## Zn2PN3 (space group Cmc2_1, orthorhombic), CB electrons
HSE06 with spin–orbit coupling results
thermopower at room temperature for a doping level of 1e+18 cm⁻³: -356 μV/K
thermopower at room temperature for a doping level of 1e+19 cm⁻³: -171 μV/K
thermopower at room temperature for a doping level of 1e+20 cm⁻³: -49 μV/K

## WO3 (space group P2_12_12_1, orthorhombic), hole carriers
HSE06 with spin–orbit coupling results
thermopower at room temperature for a doping level of 1e+18 cm⁻³: 706 μV/K
thermopower at room temperature for a doping level of 1e+19 cm⁻³: 508 μV/K
thermopower at room temperature for a doping level of 1e+20 cm⁻³: 311 μV/K
thermopower at room temperature for a doping level of 1e+21 cm⁻³: 127 μV/K

## Cd3TeO6 (space group R-3), holes
r2SCAN with spin–orbit coupling results
remark: The undoped crystal's own electrons and holes change the coefficient by 10 μV/K or more up to 10¹⁸ per cm³ at 900 K, and the second set's often at heavier doping and lower temperature too. Those values hang on the gap, and on giving electrons and holes the same relaxation time. r2SCAN usually makes a gap too narrow. HSE06 gives these bands a gap of 2.44 eV
thermopower at room temperature for a doping level of 1e+18 cm⁻³: 765 μV/K
thermopower at room temperature for a doping level of 1e+19 cm⁻³: 567 μV/K
thermopower at room temperature for a doping level of 1e+20 cm⁻³: 368 μV/K
thermopower at room temperature for a doping level of 1e+21 cm⁻³: 171 μV/K

## Ca4MgF10 (space group I4/m, tetragonal), hole carriers
r2SCAN with spin–orbit coupling results
thermopower at room temperature for a doping level of 1e+18 cm⁻³: 741 μV/K
thermopower at room temperature for a doping level of 1e+19 cm⁻³: 542 μV/K
thermopower at room temperature for a doping level of 1e+20 cm⁻³: 346 μV/K
thermopower at room temperature for a doping level of 1e+21 cm⁻³: 160 μV/K

## Ba3Sc2O5Se (space group P4/mmm), holes
r2SCAN with spin–orbit coupling results
thermopower at room temperature for a doping level of 1e+18 cm⁻³: 531 μV/K
thermopower at room temperature for a doping level of 1e+19 cm⁻³: 333 μV/K
thermopower at room temperature for a doping level of 1e+20 cm⁻³: 145 μV/K
thermopower at room temperature for a doping level of 1e+21 cm⁻³: 57 μV/K

## Zn2SeS (space group P-4m2, tetragonal), hole carriers
r2SCAN with spin–orbit coupling results
thermopower at room temperature for a doping level of 1e+18 cm⁻³: 493 μV/K
thermopower at room temperature for a doping level of 1e+19 cm⁻³: 304 μV/K
thermopower at room temperature for a doping level of 1e+20 cm⁻³: 149 μV/K
thermopower at room temperature for a doping level of 1e+21 cm⁻³: 57 μV/K

## BaCa2Te3 (space group P-3m1), electrons
HSE06 with spin–orbit coupling results
thermopower at room temperature for a doping level of 1e+18 cm⁻³: -482 μV/K
thermopower at room temperature for a doping level of 1e+19 cm⁻³: -287 μV/K
thermopower at room temperature for a doping level of 1e+20 cm⁻³: -115 μV/K
thermopower at room temperature for a doping level of 1e+21 cm⁻³: -28 μV/K

## ZnIn2Te4 (space group P-42m, tetragonal), hole carriers
r2SCAN with spin–orbit coupling results
remark: The undoped crystal's own electrons and holes change the coefficient by 10 μV/K or more up to 10¹⁸ per cm³ at 900 K, and the second set's often at heavier doping and lower temperature too. Those values hang on the gap, and on giving electrons and holes the same relaxation time. r2SCAN usually makes a gap too narrow. HSE06 gives these bands a gap of 1.23 eV
thermopower at room temperature for a doping level of 1e+18 cm⁻³: 376 μV/K
thermopower at room temperature for a doping level of 1e+19 cm⁻³: 205 μV/K
thermopower at room temperature for a doping level of 1e+20 cm⁻³: 111 μV/K
thermopower at room temperature for a doping level of 1e+21 cm⁻³: 41 μV/K

## Rb3CuO2 (space group P2_1/c, monoclinic), hole carriers
HSE06 with spin–orbit coupling results
remark: The holes are so heavy that they may hop rather than move in bands, which the calculation assumes
thermopower at room temperature for a doping level of 1e+18 cm⁻³: 766 μV/K
thermopower at room temperature for a doping level of 1e+19 cm⁻³: 567 μV/K
thermopower at room temperature for a doping level of 1e+20 cm⁻³: 369 μV/K
thermopower at room temperature for a doping level of 1e+21 cm⁻³: 170 μV/K

## α-PbO2-type ZnF2, CB electrons
HSE06 with spin–orbit coupling results
thermopower at room temperature for a doping level of 1e+18 cm⁻³: -390 μV/K
thermopower at room temperature for a doping level of 1e+19 cm⁻³: -201 μV/K
thermopower at room temperature for a doping level of 1e+20 cm⁻³: -62 μV/K

## Tl2CdGeTe4 (space group I-42m, tetragonal), CB electrons
HSE06 with spin–orbit coupling results
thermopower at room temperature for a doping level of 1e+18 cm⁻³: -471 μV/K
thermopower at room temperature for a doping level of 1e+19 cm⁻³: -280 μV/K
thermopower at room temperature for a doping level of 1e+20 cm⁻³: -122 μV/K
thermopower at room temperature for a doping level of 1e+21 cm⁻³: -33 μV/K

## Zr2TiSnO8 (space group P2), electrons
r2SCAN with spin–orbit coupling results
thermopower at room temperature for a doping level of 1e+18 cm⁻³: -703 μV/K
thermopower at room temperature for a doping level of 1e+19 cm⁻³: -505 μV/K
thermopower at room temperature for a doping level of 1e+20 cm⁻³: -310 μV/K
thermopower at room temperature for a doping level of 1e+21 cm⁻³: -127 μV/K

## hexagonal Pd2Ge, CB electrons
HSE06 with spin–orbit coupling results
thermopower at room temperature for a doping level of 1e+18 cm⁻³: 3 μV/K
thermopower at room temperature for a doping level of 1e+19 cm⁻³: 3 μV/K
thermopower at room temperature for a doping level of 1e+20 cm⁻³: 3 μV/K
thermopower at room temperature for a doping level of 1e+21 cm⁻³: 2 μV/K

## YBiO4 (space group P2/c, monoclinic), hole carriers
HSE06 with spin–orbit coupling results
thermopower at room temperature for a doping level of 1e+18 cm⁻³: 666 μV/K
thermopower at room temperature for a doping level of 1e+19 cm⁻³: 468 μV/K
thermopower at room temperature for a doping level of 1e+20 cm⁻³: 274 μV/K
thermopower at room temperature for a doping level of 1e+21 cm⁻³: 101 μV/K

## tetragonal Rb2TeBr6, CB electrons
r2SCAN with spin–orbit coupling results
thermopower at room temperature for a doping level of 1e+18 cm⁻³: -530 μV/K
thermopower at room temperature for a doping level of 1e+19 cm⁻³: -334 μV/K
thermopower at room temperature for a doping level of 1e+20 cm⁻³: -153 μV/K
thermopower at room temperature for a doping level of 1e+21 cm⁻³: -42 μV/K

## YAg3Te3 (space group R-3, rhombohedral), CB electrons
HSE06 with spin–orbit coupling results
thermopower at room temperature for a doping level of 1e+18 cm⁻³: -431 μV/K
thermopower at room temperature for a doping level of 1e+19 cm⁻³: -271 μV/K
thermopower at room temperature for a doping level of 1e+20 cm⁻³: -179 μV/K
thermopower at room temperature for a doping level of 1e+21 cm⁻³: -64 μV/K